Simulation summary

Compound, Space group, Case, Functional, Work function [eV]
nevskite (BiSe), -, (0001) face, r2SCAN+rVV10, 4.9
GeP₃S₄Y₈(011̄2), #166, "top layer Y₄P₂S₂, then Y₄GePS₂", r²SCAN, 2.7
Ca₈In₃(100), #2, "top layer Ca, then Ca and Ca₂In₂", r²SCAN, 2.8
Fe₅Si(0001), #164, "top layer a half-occupied layer of Si, then Fe", r²SCAN, 4.6
AgIn₃(210), #221, -, GGA-PBEsol, 4.0
O₄Sc₂Y(001), #63, -, r²SCAN, 3.6